r2SCAN gives CaRh2Si (space group P63/mmc) a volume of the unit cell (Z = 6) of 400.1 Å³.

r²SCAN+rVV10 predicts that Cr1 Fe1 O3 (space group Pnma) has a volume of the unit cell (20 atoms) of 211.0 Å³.

PBEsol predicts that Cu1 Ir1 Lu4 Zn2 (space group R3̄m) has a volume of the conventional unit cell (hexagonal axes, Z = 3) of 460.0 Å³.

PET-OMat-S (machine-learned potential) gives Ag3 Au1 La3 (space group Imm2) a unit-cell volume of 383.5 Å³ and a number of atoms in the cell of 14.

optB88-vdW gives sodium aluminum hydride (NaAlH₄) (space group Cmcm) a cell volume V of 312.1 Å³, a number of formula units Z of 4 and a volume per atom of 13.01 Å³.

r²SCAN+D3(BJ) predicts that Br3 Ga2 I1 (space group Cm) has a volume of the conventional unit cell of 422.0 Å³ and a number of formula units Z of 2.

r2SCAN predicts that Al1 Au1 Cu2 (space group I4/mmm) has a cell volume (Z = 2) of 108.8 Å³ and a volume per atom of 13.60 Å³.

r2SCAN gives Al1 Ga2 Lu1 O6 (space group R3) a volume of the unit cell (hexagonal axes, Z = 3) of 310.0 Å³.

HSE06 predicts that CsBrF2 (space group P63/mmc) has a unit-cell volume of 257.6 Å³ and a number of atoms in the cell of 8.

MACE-MPA-0 (machine-learned potential) gives Ga1 Na1 Si1 (space group P4/nmm) a unit cell volume (Z = 2) of 125.5 Å³.

LDA predicts that AgTlO2 (space group R-3m) has a volume of the unit cell (hexagonal axes, 12 atoms) of 190.5 Å³ and a volume per atom of 15.88 Å³.

r²SCAN+rVV10 predicts that As1 Lu6 S4 (space group Cmcm) has a unit cell volume (Z = 4) of 893.1 Å³.

HSE06 predicts that SnGeO2F4 (space group P-1) has a unit cell volume of 100.0 Å³ and a number of formula units Z of 1.

PET-OMAD-S (machine-learned potential) predicts that chalcopyrite CuTlSe₂ has a unit-cell volume of 401.4 Å³ and a number of atoms in the cell of 16.

PET-OMat-S (machine-learned potential) predicts that Cu1 O2 Tl1 (space group R3̄m) has a unit cell volume (hexagonal axes) of 152.3 Å³, a number of atoms in the cell of 12 and a volume per atom of 12.69 Å³.

PET-OMAD-S (machine-learned potential) predicts that Al1 B4 Ga1 (space group Immm) has a unit cell volume of 108.5 Å³, a number of formula units Z of 2 and a volume per atom of 9.038 Å³.